According to CHGNet 0.3.0 (machine-learned potential), Cu3Au-type Pd3Sn has a unit cell volume (Z = 1) of 66.05 Å³ and a volume per atom of 16.51 Å³.
According to DFT-LDA, tetragonal ZrSiTe (zirconium silicon telluride) [P4/nmm] has a unit cell volume of 122.7 Å³ and a number of atoms in the cell of 6.
According to HSEsol, cubic K (elemental potassium) [Im-3m] has a unit cell volume of 146.5 Å³ and a number of atoms in the cell of 2.
At the r2SCAN meta-GGA level, monoclinic Mn5B16 [P2/m] shows a unit cell volume (Z = 2) of 309.1 Å³ and a volume per atom of 7.360 Å³.
At the r2SCAN meta-GGA level, orthorhombic Hf3AlO [Cmcm] shows a unit cell volume (Z = 4) of 329.6 Å³.
At the PET-OMat-S (machine-learned potential) level, Hf4VN3 [P63/mmc] shows a unit cell volume of 217.7 Å³, a number of atoms in the cell of 16 and a volume per atom of 13.60 Å³.
According to DFT (PBEsol), tetragonal Hf2Ni2AlSb [I-42d] has a unit cell volume (Z = 4) of 421.8 Å³.
According to PET-OMat-S (machine-learned potential), In2Se [Cmcm] has a unit cell volume (12 atoms) of 344.6 Å³.
At the PET-MAD-S 1.6 (machine-learned potential) level, GeSe2 [I-42d] shows a unit cell volume (12 atoms) of 336.7 Å³ and a volume per atom of 28.06 Å³.
At the r2SCAN meta-GGA level, orthorhombic Zr5Ir3Au7 [Imm2] shows a unit cell volume (30 atoms) of 542.7 Å³.
According to r2SCAN+U, Na2LiUCl6 [R3] has a unit cell volume (hexagonal axes) of 771.9 Å³ and a number of formula units Z of 3.
At the r2SCAN meta-GGA level, rhombohedral Gd3BiRu4O14 [R-3m] shows a unit cell volume (hexagonal axes, Z = 3) of 810.5 Å³ and a volume per atom of 12.28 Å³.
At the HSE06 hybrid DFT level, orthorhombic CaTm2Ge4O12 [Cmme] shows a unit cell volume (76 atoms) of 996.4 Å³.
At the r2SCAN meta-GGA level, monoclinic Li3Cu2SbO6 [C2/c] shows a unit cell volume of 461.8 Å³, a number of atoms in the cell of 48 and a volume per atom of 9.620 Å³.
According to DFT (PBEsol), cubic Mg6SnPbNF [F-43m] has a unit cell volume of 703.2 Å³, a number of atoms in the cell of 40 and a volume per atom of 17.58 Å³.
At the LAK level, hexagonal KO (dipotassium peroxide) [P-62m] shows a unit cell volume (12 atoms) of 214.9 Å³.
At the PET-MAD-S 1.6+D3(BJ) (machine-learned potential) level, rhombohedral GaAlPAs [R3m] shows a unit cell volume (hexagonal axes) of 255.2 Å³ and a number of atoms in the cell of 12.
According to MACE-MPA-0 (machine-learned potential), triclinic MgSc2SeSTe2 [P1] has a unit cell volume (Z = 1) of 229.9 Å³.
According to MACE-MPA-0 (machine-learned potential), trigonal InAuCuSn [P3m1] has a unit cell volume of 85.27 Å³, a number of formula units Z of 1 and a volume per atom of 21.32 Å³.
At the r2SCAN+rVV10 level, orthorhombic Na3TcCl8 [C222] shows a unit cell volume (24 atoms) of 607.9 Å³.
At the r2SCAN meta-GGA level, NaAlSe2 [I-42d] shows a unit cell volume (16 atoms) of 418.6 Å³ and a volume per atom of 26.16 Å³.
According to r2SCAN+rVV10, rhombohedral Tl3Np3TiS8 [R-3m] has a unit cell volume (hexagonal axes) of 1214 Å³, a number of atoms in the cell of 45 and a volume per atom of 26.98 Å³.
According to r2SCAN meta-GGA, orthorhombic La4CoSn8 [Pmm2] has a unit cell volume of 368.4 Å³ and a number of atoms in the cell of 13.
According to vdW-DF-cx, trigonal CdHg2Zn3S6 [P3m1] has a unit cell volume of 272.6 Å³ and a number of formula units Z of 1.